First-principles data

Within HSE06+SOC, electrons as charge carriers in K<sub>2</sub>CuP [#63] is found to have a maximum PF/τ at room temperature with a Seebeck coefficient of at least 100 μV/K in magnitude of 3.5 ×10¹⁰ W/(m K² s), a maximum PF/τ at 600 K with a Seebeck coefficient of at least 100 μV/K in magnitude of 9.6 ×10¹⁰ W/(m K² s) and a maximum PF/τ at 900 K with a Seebeck coefficient of at least 100 μV/K in magnitude of 29 ×10¹⁰ W/(m K² s). Within HSE06+SOC, hole transport in SrCaMgP<sub>2</sub> [#36] is found to have a peak relaxation-time-normalized power factor at room temperature of 4.5 ×10¹⁰ W/(m K² s), a peak relaxation-time-normalized power factor at 600 K of 15 ×10¹⁰ W/(m K² s) and a peak relaxation-time-normalized power factor at 900 K of 28 ×10¹⁰ W/(m K² s). Hole transport in sulvanite Cu<sub>3</sub>NbS<sub>4</sub> [#215] was studied in r²SCAN+SOC, where its peak relaxation-time-normalized power factor at room temperature equals 14 ×10¹⁰ W/(m K² s), its peak relaxation-time-normalized power factor at 600 K equals 37 ×10¹⁰ W/(m K² s) and its peak relaxation-time-normalized power factor at 900 K equals 52 ×10¹⁰ W/(m K² s). Electrons in BaP10 [Cmc21] was studied in r²SCAN+SOC, where its peak relaxation-time-normalized power factor at room temperature equals 16 ×10¹⁰ W/(m K² s), its peak relaxation-time-normalized power factor at 600 K equals 28 ×10¹⁰ W/(m K² s) and its peak relaxation-time-normalized power factor at 900 K equals 33 ×10¹⁰ W/(m K² s). Within HSE06+SOC, electrons in C7H9N2NaO6 [P-1] (remark: The electrons are so heavy that they may hop rather than move in bands, which the calculation assumes) is found to have a peak relaxation-time-normalized power factor at room temperature of 1.4 ×10¹⁰ W/(m K² s), a peak relaxation-time-normalized power factor at 600 K of 1.6 ×10¹⁰ W/(m K² s) and a peak relaxation-time-normalized power factor at 900 K of 2.2 ×10¹⁰ W/(m K² s). Hole transport in AgScF<sub>4</sub> [#14] was studied in r²SCAN+SOC, where its peak relaxation-time-normalized power factor at room temperature equals 6.0 ×10¹⁰ W/(m K² s), its peak relaxation-time-normalized power factor at 600 K equals 9.6 ×10¹⁰ W/(m K² s) and its peak relaxation-time-normalized power factor at 900 K equals 9.6 ×10¹⁰ W/(m K² s). Within r²SCAN+SOC, electrons as charge carriers in Mg<sub>3</sub>AsN [#127] is found to have a peak relaxation-time-normalized power factor at room temperature of 12 ×10¹⁰ W/(m K² s), a peak relaxation-time-normalized power factor at 600 K of 38 ×10¹⁰ W/(m K² s) and a peak relaxation-time-normalized power factor at 900 K of 74 ×10¹⁰ W/(m K² s). Holes in AlN [F-43m] was studied in r²SCAN+SOC, where its peak relaxation-time-normalized power factor at room temperature equals 47 ×10¹⁰ W/(m K² s), its peak relaxation-time-normalized power factor at 600 K equals 98 ×10¹⁰ W/(m K² s) and its peak relaxation-time-normalized power factor at 900 K equals 140 ×10¹⁰ W/(m K² s). Within HSE06+SOC, electrons in Sr4Bi2O [I4mm] is found to have a maximum PF/τ at room temperature with a Seebeck coefficient of at least 100 μV/K in magnitude of 2.4 ×10¹⁰ W/(m K² s), a maximum PF/τ at 600 K with a Seebeck coefficient of at least 100 μV/K in magnitude of 8.4 ×10¹⁰ W/(m K² s) and a maximum PF/τ at 900 K with a Seebeck coefficient of at least 100 μV/K in magnitude of 27 ×10¹⁰ W/(m K² s). Hole transport in AuS [#12] was studied in HSE06+SOC, where its peak relaxation-time-normalized power factor at room temperature equals 9.6 ×10¹⁰ W/(m K² s), its peak relaxation-time-normalized power factor at 600 K equals 30 ×10¹⁰ W/(m K² s) and its peak relaxation-time-normalized power factor at 900 K equals 60 ×10¹⁰ W/(m K² s). Hole transport in Ba<sub>2</sub>YInS<sub>5</sub> [#36] was studied in r²SCAN+SOC, where its peak relaxation-time-normalized power factor at room temperature equals 5.5 ×10¹⁰ W/(m K² s), its peak relaxation-time-normalized power factor at 600 K equals 15 ×10¹⁰ W/(m K² s) and its peak relaxation-time-normalized power factor at 900 K equals 21 ×10¹⁰ W/(m K² s). Electrons as charge carriers in rock-salt KBr [#225] was studied in HSE06+SOC, where its peak relaxation-time-normalized power factor at room temperature equals 2.5 ×10¹⁰ W/(m K² s), its peak relaxation-time-normalized power factor at 600 K equals 7.1 ×10¹⁰ W/(m K² s) and its peak relaxation-time-normalized power factor at 900 K equals 13 ×10¹⁰ W/(m K² s). Within r²SCAN+SOC, electrons as charge carriers in SrCF [#12] is found to have a peak relaxation-time-normalized power factor at room temperature of 10 ×10¹⁰ W/(m K² s), a peak relaxation-time-normalized power factor at 600 K of 32 ×10¹⁰ W/(m K² s) and a peak relaxation-time-normalized power factor at 900 K of 55 ×10¹⁰ W/(m K² s). Within HSE06+SOC, electrons as charge carriers in BaBiSe<sub>2</sub>F [#129] is found to have a peak relaxation-time-normalized power factor at room temperature of 14 ×10¹⁰ W/(m K² s), a peak relaxation-time-normalized power factor at 600 K of 26 ×10¹⁰ W/(m K² s) and a peak relaxation-time-normalized power factor at 900 K of 38 ×10¹⁰ W/(m K² s). Within r²SCAN+SOC, electrons as charge carriers in Cs<sub>2</sub>Li<sub>14</sub>Pb<sub>3</sub>O<sub>14</sub> [#71] is found to have a peak relaxation-time-normalized power factor at room temperature of 3.2 ×10¹⁰ W/(m K² s), a peak relaxation-time-normalized power factor at 600 K of 8.4 ×10¹⁰ W/(m K² s) and a peak relaxation-time-normalized power factor at 900 K of 14 ×10¹⁰ W/(m K² s). Within HSE06+SOC, hole transport in CuPt<sub>2</sub>S<sub>4</sub> [#10] is found to have a peak relaxation-time-normalized power factor at room temperature of 49 ×10¹⁰ W/(m K² s), a peak relaxation-time-normalized power factor at 600 K of 72 ×10¹⁰ W/(m K² s) and a peak relaxation-time-normalized power factor at 900 K of 78 ×10¹⁰ W/(m K² s).